Simulation summary

orthorhombic AuCaNSr in Cmcm by PET-OMAD-S+D3(BJ) (machine-learned potential) → volume of the conventional unit cell 318.8 Å³, number of formula units Z 4, volume per atom 19.92 Å³
hexagonal Ba₃O₉PbTa₂ in P6₃/mmc by DFT-PBEsol → volume of the conventional unit cell (Z = 2) 497.6 Å³
hexagonal AlCoCu₁₀ in P-62m by DFT-PBEsol → volume of the conventional unit cell (12 atoms) 137.7 Å³
monoclinic GePd₂Pt₂Si in Cm by PET-MAD-S 1.6 (machine-learned potential) (remark: doubtful) → volume of the conventional unit cell 379.9 Å³, number of formula units Z 4
NaPt4As2 in P42/mnm by DFT-r2SCAN → volume of the conventional unit cell (14 atoms) 242.2 Å³
tetragonal IMg₁₂SbTe₁₀ in P-4m2 by r2SCAN+rVV10 → volume of the conventional unit cell 1603 Å³, number of formula units Z 2, volume per atom 33.40 Å³
rhombohedral CdCl₆Pb in R-3 by mBEEF → volume of the conventional unit cell (hexagonal axes) 654.5 Å³, number of formula units Z 3, volume per atom 27.27 Å³
rhombohedral C₃H₁₂GaN in R3m by HSE06+D3 → volume of the conventional unit cell (hexagonal axes) 476.5 Å³, number of atoms in the cell 51
orthorhombic MoNbSi₄Ti₂ in Pmm2 by DFT-r2SCAN → volume of the conventional unit cell (Z = 1) 119.1 Å³
orthorhombic ordered In₀.₅Ga₀.₅Se₀.₂₅Te₀.₇₅ in Fmm2 by SevenNet-l3i5 (machine-learned potential) → volume of the conventional unit cell 981.2 Å³, number of atoms in the cell 32
SiGe in R3m by GFN1-xTB (tight binding) → volume of the conventional unit cell (hexagonal axes, 30 atoms) 694.4 Å³, volume per atom 23.15 Å³
Sn3Ge3Se2Te4 in Cm by DFT-r2SCAN → volume of the conventional unit cell 698.8 Å³, number of formula units Z 2
orthorhombic BaFe₂S₃ in Cmcm by CHGNet 0.3.0 (machine-learned potential) → volume of the conventional unit cell 500.9 Å³, number of formula units Z 4
cubic AuCl₃K₄ in Pm-3m by MACE-MPA-0 (machine-learned potential) → volume of the conventional unit cell (Z = 1) 275.2 Å³
tetragonal GaN₅Sc₄ in I4/mmm by PET-MAD-S 1.6+D3(BJ) (machine-learned potential) → volume of the conventional unit cell 216.5 Å³, number of formula units Z 2
hexagonal rhenium diboride in P6₃/mmc by PET-OMAD-S (machine-learned potential) → volume of the conventional unit cell 53.81 Å³, number of formula units Z 2, volume per atom 8.969 Å³